compound  space group  theory  remark  result
Si3Ge5  P-43m  SCAN  -  volume of the unit cell (8 atoms) 173.6 Å³
calcium difluoride  Fm3̄m, No. 225  r2SCAN  -  volume of the unit cell (12 atoms) 160.0 Å³; volume per atom 13.34 Å³
LiSrAs  Pnma  WC  -  volume of the unit cell 273.4 Å³; number of formula units Z 4
In4PAsSb2  I-42m  MACE-MPA-0 (machine-learned potential)  -  volume of the unit cell (16 atoms) 512.0 Å³
W2F5  Imma  PBE  doubtful: the cells may be in different spin or electronic states, so their differences needn't come from the stated change  volume of the unit cell (Z = 4) 512.7 Å³; volume per atom 18.31 Å³
Ta₃Zr₂NbN₃  Cm, No. 8  r2SCAN  -  volume of the unit cell 253.9 Å³; number of atoms in the cell 18
RhBi₂  P2₁/c, No. 14  r2SCAN  -  volume of the unit cell (12 atoms) 297.5 Å³
Cu₂HfO₃  C2/m, No. 12  r2SCAN  -  volume of the unit cell (24 atoms) 315.8 Å³
lead(II) disulfate  C2/c, No. 15  PBE  -  volume of the unit cell (Z = 4) 764.0 Å³; volume per atom 19.10 Å³
HfVSnS₆  R3, No. 146  vdW-DF2  -  volume of the unit cell (hexagonal axes, 27 atoms) 647.4 Å³
V₂CrPt₈  C2/m, No. 12  r2SCAN  -  volume of the unit cell (22 atoms) 325.2 Å³; volume per atom 14.78 Å³
RbLiBe₂Br₆  R3̄, No. 148  r2SCAN+rVV10  -  volume of the unit cell (hexagonal axes) 915.0 Å³; number of formula units Z 3; volume per atom 30.50 Å³
Cs₂La₆Au₃Te₁₂  Cmcm, No. 63  r2SCAN  -  volume of the unit cell 3540 Å³; number of formula units Z 4
PdNiAs  P6̄2m, No. 189  PET-MAD-S 1.6 (machine-learned potential)  -  volume of the unit cell 124.4 Å³; number of formula units Z 3
Cr₃B₂  P4/mbm, No. 127  PBE  -  volume of the unit cell 89.40 Å³; number of formula units Z 2; volume per atom 8.940 Å³
rutile-type iron difluoride  -  r2SCAN+D4  -  volume of the unit cell 71.52 Å³; number of atoms in the cell 6; volume per atom 11.92 Å³
FrTl₂NbSe₃S  Cm, No. 8  PET-MAD-S 1.6 (machine-learned potential)  -  volume of the unit cell (16 atoms) 552.5 Å³
Si5Ge3  Cm  r2SCAN  -  volume of the unit cell 336.0 Å³; number of formula units Z 2
Ni₄Sb  I4/m, No. 87  r2SCAN  -  volume of the unit cell 121.0 Å³; number of formula units Z 2
CuMg₈Al₁₅O₃₂  R3̄m, No. 166  r2SCAN  -  volume of the unit cell (hexagonal axes, Z = 3) 1593 Å³
V₂CrCo₉  P4/mmm, No. 123  HSE12  -  volume of the unit cell 121.8 Å³; number of formula units Z 1
Mn7O8(AsO4)  F-43m  r2SCAN  -  volume of the unit cell (80 atoms) 870.4 Å³; volume per atom 10.88 Å³
zero-dimensional perovskite tetracesium lead hexabromide  R3̄c, No. 167  PBEsol  -  volume of the unit cell (hexagonal axes) 2745 Å³; number of formula units Z 6
AlInO₃  R3c, No. 161  PBE  -  volume of the unit cell (hexagonal axes, Z = 6) 316.4 Å³; volume per atom 10.55 Å³